Simulation summary

1. monoclinic C5HBrClN3S in P21/c, No. 14: r2SCAN+rVV10 electron effective mass m* 7.10 m_0
2. K4PaU3O12 in Im-3m: r2SCAN+U electron effective mass m* 2.50 m_0
3. AlVO4 in Cmcm: r2SCAN (remark: doubtful) electron effective mass m* 2.39 m_0
4. monoclinic Li2NpSe4Sr in P2/m, No. 10: r2SCAN electron effective mass m* 8.20 m_0
5. AlCl3 in C2/m: r2SCAN+rVV10 electron effective mass m* 1.10 m_0
6. orthorhombic AuLi2NaO2 in Pnnm, No. 58: r2SCAN electron effective mass m* 0.65 m_0
7. GaB3N2As2 in Pmm2: r2SCAN+D3(BJ) (remark: doubtful: the gap is so narrow that the bands may be inverted) electron effective mass m* 0.07 m_0
8. monoclinic CaF8In2 in C2/m, No. 12: r2SCAN electron effective mass m* 0.61 m_0
9. orthorhombic K2S2Se in Cmc21, No. 36: r2SCAN+rVV10 electron effective mass m* 0.58 m_0
10. Cd2SbBr in I-42d: r2SCAN+rVV10 electron effective mass m* 0.11 m_0
11. C7H2BrF4NO in P-1: r2SCAN+rVV10 electron effective mass m* 5.30 m_0
12. triclinic C9H7NaO7 in P-1, No. 2: r2SCAN+rVV10 electron effective mass m* 12.00 m_0
13. NaTlV2Cl8 in R-3: r2SCAN+U+rVV10 electron effective mass m* 9.30 m_0
14. hexagonal NaO4RbTe in P63, No. 173: r2SCAN electron effective mass m* 0.64 m_0
15. cubic ordered Sr0.75Ca0.25O in Pm-3m, No. 221: HSE06 electron effective mass m* 0.52 m_0
16. hexagonal BaLiSb in P63/mmc, No. 194: r2SCAN+rVV10 electron effective mass m* 0.40 m_0
17. orthorhombic F7KTl2 in Cmmm, No. 65: r2SCAN electron effective mass m* 0.45 m_0
18. tetragonal Cd2Cl7CsRb2 in I4/mmm, No. 139: r2SCAN+rVV10 electron effective mass m* 0.48 m_0
19. triclinic Al2FeO6Sn in P1, No. 1: r2SCAN+U electron effective mass m* 0.40 m_0
20. orthorhombic AuMnRbTe2 in Cmme, No. 67: r2SCAN+rVV10 electron effective mass m* 0.69 m_0
21. La6TeO12 in R-3: r2SCAN electron effective mass m* 1.20 m_0
22. monoclinic C3HgKN3S3 in P21/m, No. 11: r2SCAN electron effective mass m* 1.20 m_0
23. tetragonal GaMnMoO6 in P42nm, No. 102: r2SCAN+U electron effective mass m* 2.80 m_0
24. rhombohedral AuCl4Li3 in R3m, No. 160: r2SCAN electron effective mass m* 0.75 m_0